Simulation summary

crystal	space group	theory	remark	result
InSb	No. 71	PET-OMat-S (machine-learned potential)	-	unit cell volume 112.8 Å³; number of atoms in the cell 4
La₄O₄SSe	No. 10	PBEsol	-	unit cell volume 196.6 Å³; number of atoms in the cell 10
Ba3O2Se	I4/mmm	SevenNet-0 (machine-learned potential)	-	volume of the conventional unit cell 339.3 Å³; number of formula units Z 2
Ti₂PdPtZn₄	No. 115	r2SCAN	-	volume of the conventional unit cell (Z = 1) 116.2 Å³
α-PtO₂	No. 164	HSE06+D3(BJ)	-	volume of the conventional unit cell (Z = 1) 33.88 Å³
Y₅Sc₃As₂P₆	No. 166	PET-OMAD-S+D3(BJ) (machine-learned potential)	-	volume of the conventional unit cell (hexagonal axes) 970.2 Å³; number of formula units Z 3
LaY₃In₄S₁₂	No. 6	PBEsol	-	unit cell volume 434.6 Å³; number of atoms in the cell 20
CoNi₄Cu₅	No. 187	rev-vdW-DF2	doubtful	unit-cell volume (10 atoms) 110.6 Å³
cubic perovskite PbGeO₃	-	r2SCAN	-	unit cell volume (5 atoms) 56.65 Å³
Gd₃CuO₆	No. 148	r2SCAN+U	-	unit cell volume (hexagonal axes, 60 atoms) 836.4 Å³; volume per atom 13.94 Å³
CaTaNO₂	No. 99	r2SCAN	-	volume of the unit cell (Z = 1) 67.13 Å³
VIr₃	No. 221	PBEsol	-	volume of the conventional unit cell 54.62 Å³; number of formula units Z 1